Simulation summary

Compound; Symmetry; Theory; Remark; Result
Au2Ga2SSe3; C2; SevenNet-0 (machine-learned potential); -; "volume of the conventional unit cell (16 atoms) 387.8 Å³; volume per atom 24.24 Å³"
ScZnGaO4; R3m; DFT (PBEsol); -; volume of the conventional unit cell (hexagonal axes, Z = 3) 236.8 Å³
Ru3NiSi8; Cmmm; DFT (PBEsol); -; "volume of the conventional unit cell 344.3 Å³; number of formula units Z 2"
Ba3Hf3As5P; Cm; DFT (PBEsol); -; "volume of the conventional unit cell (24 atoms) 604.9 Å³; volume per atom 25.21 Å³"
Sc4Ni2InSi4; C2/m; r2SCAN meta-GGA; -; "volume of the conventional unit cell (Z = 2) 362.3 Å³; volume per atom 16.47 Å³"
Zn2Sn3O8; C2/m; r2SCAN meta-GGA; -; volume of the conventional unit cell (Z = 2) 321.1 Å³
L12 ScIr3; Pm-3m; mBEEF; -; "volume of the conventional unit cell 58.43 Å³; number of formula units Z 1"
SrMg2RuH8; P-3m1; r2SCAN meta-GGA; -; "volume of the conventional unit cell (12 atoms) 122.5 Å³; volume per atom 10.21 Å³"
BaCo3O6; C2/m; r²SCAN+U; -; volume of the conventional unit cell (Z = 2) 254.4 Å³
Ba3HfZr2O9; Cmmm; SevenNet-l3i5 (machine-learned potential); -; "volume of the conventional unit cell (Z = 2) 456.7 Å³; volume per atom 15.22 Å³"
La2Mo2O7; I41/a; r²SCAN+U; -; "volume of the conventional unit cell 600.2 Å³; number of atoms in the cell 44; volume per atom 13.64 Å³"
MoIr2; Cmcm; r2SCAN meta-GGA; -; "volume of the conventional unit cell 695.5 Å³; number of atoms in the cell 48"
Bi2Ge2S5; P-3m1; vdW-DF3-opt2; -; volume of the conventional unit cell (Z = 1) 209.2 Å³
RhAg2Zn3; P4/mmm; BEEF-vdW; -; volume of the conventional unit cell (6 atoms) 95.23 Å³
L12 Fe3Pt; Pm-3m; r2SCAN meta-GGA; -; "volume of the conventional unit cell (4 atoms) 52.43 Å³; volume per atom 13.11 Å³"
Cs2Ti5O11; C2/m; r2SCAN meta-GGA; -; volume of the conventional unit cell (Z = 4) 1130 Å³
bcc Ta; -; PET-OMAD-S (machine-learned potential); -; volume of the conventional unit cell (2 atoms) 35.33 Å³
LiCdBN2; I-4m2; DFT-LDA; -; volume of the conventional unit cell (Z = 2) 142.6 Å³
Ni2PtAg3Bi6; R-3; DFT (PBEsol); -; "volume of the conventional unit cell (hexagonal axes) 812.8 Å³; number of formula units Z 3"
AlB2-type TbB2; -; MS2; -; "volume of the conventional unit cell 35.82 Å³; number of atoms in the cell 3"
ZrTiN2; R-3m; DFT (PBEsol); -; "volume of the conventional unit cell (hexagonal axes) 126.8 Å³; number of formula units Z 3"
SrAl2H2; P-3m1; HSE06 hybrid DFT; -; "volume of the conventional unit cell (Z = 1) 83.44 Å³; volume per atom 16.69 Å³"
Ca2GdO3; P-3m1; DFT (PBEsol); not the ground state; "volume of the conventional unit cell 82.25 Å³; number of formula units Z 1; volume per atom 13.71 Å³"
Sc4Al3N7; R-3m; r2SCAN meta-GGA; -; volume of the conventional unit cell (hexagonal axes, Z = 3) 423.4 Å³
Hf4Ni4SnGe3; P-43m; DFT (PBEsol); -; "volume of the conventional unit cell 200.2 Å³; number of formula units Z 1; volume per atom 16.68 Å³"
Li2SnGe; I4/mmm; r2SCAN meta-GGA; -; "volume of the conventional unit cell 145.1 Å³; number of formula units Z 2; volume per atom 18.14 Å³"
CrFe3; P4/mmm; PET-OMat-S (machine-learned potential); -; volume of the conventional unit cell (Z = 1) 45.51 Å³
In4C3; I-43d; r²SCAN+rVV10; -; "volume of the conventional unit cell 532.3 Å³; number of atoms in the cell 28"
CoAgCu; P21/m; EAM (force field); -; volume of the conventional unit cell (Z = 2) 82.17 Å³
LuNi; Pnma; r2SCAN meta-GGA; -; "volume of the conventional unit cell 148.2 Å³; number of atoms in the cell 8"
Na2AgBi; P4/mmm; r²SCAN+rVV10; -; "volume of the conventional unit cell 98.20 Å³; number of atoms in the cell 4"
RhIr2; P-3m1; PET-OMat-S (machine-learned potential); -; "volume of the conventional unit cell 43.04 Å³; number of formula units Z 1"